First-principles data

WSCl4 [P-1] by GGA-PBE => magnetic moment 0.00 μB per formula unit
Cu6AuO8 [Immm] by r²SCAN => magnetic moment per formula unit 1.11 μB
HfZr2Ti [P-6m2] by GGA-PBE => magnetic moment per formula unit 0.00 μB
Na3Be2Ge3As [Cmcm] by r²SCAN+rVV10 => total spin moment 0.00 μB per formula unit
Hg8Cd7SnO16 [C2/m] by HSE => net magnetic moment 0.00 μB/formula unit
Ba4TiRuO8 [Cmmm] by HSE (remark: another spin order may be lower) => magnetic moment per formula unit 2.00 μB
CeNiC2 [Amm2] by HSE => magnetic moment per formula unit 1.19 μB
YbMg4Cu [P-62m] by r²SCAN => total magnetic moment 0.00 μB/formula unit
Rb2CrF6 [Fm-3m] by HSE => magnetic moment 2.00 μB per formula unit
Sr4O2TeSe [P4mm] by r²SCAN+rVV10 => net moment 0.00 μB/formula unit
Al6VGaO12 [R3] by SCAN (remark: another spin order may be lower) => net moment 2.0 μB/formula unit
RbK2Au3Bi2 [R-3m] by r²SCAN+rVV10 => total spin moment per formula unit 0.00 μB